## orthorhombic Ta₂Ba₂TeO₁₀ (space group Pbca), 600 K
DFT-r2SCAN results
lattice thermal conductivity: 1.4 W/(m K)
isotopically pure lattice thermal conductivity: 1.4 W/(m K)
lattice thermal conductivity in 100 nm grains: 1.3 W/(m K)
lattice thermal diffusivity: 0.56 mm²/s
isochoric heat capacity: 2.53 MJ/(m³ K)
heat capacity weighted anharmonic linewidth percent of frequency: 3.9